First-principles data

Y3As2 in R-3m by r2SCAN => lowest zone-center optical phonon frequency (negative if imaginary) 77.50 cm^-1
orthorhombic BiNbO4 in Cmc21 by SevenNet-0 (machine-learned potential) => lowest zone-center optical phonon frequency (negative if imaginary) -83.62 cm^-1
TaNi5 in Cmmm, -0.75% biaxial strain in the (001) plane by PET-OMat-S (machine-learned potential) => lowest zone-center optical phonon frequency (negative if imaginary) 146.2 cm^-1
orthorhombic Cs2Li4BiSb in Pmm2 by PBEsol => lowest zone-center optical phonon frequency (negative if imaginary) 32.26 cm^-1
orthorhombic Ru2CdAl3 in Cmmm by SevenNet-l3i5 (machine-learned potential) => lowest zone-center optical phonon frequency (negative if imaginary) 69.22 cm^-1
tetragonal Au3AgCu2 in P4/mmm by PET-OMAD-S (machine-learned potential) => lowest zone-center optical phonon frequency (negative if imaginary) 49.96 cm^-1
hexagonal MgCuP in P63mc by SevenNet-l3i5 (machine-learned potential) => lowest zone-center optical phonon frequency (negative if imaginary) 104.7 cm^-1
D019 Fe3Ga by r2SCAN => lowest zone-center optical phonon frequency (negative if imaginary) 91.39 cm^-1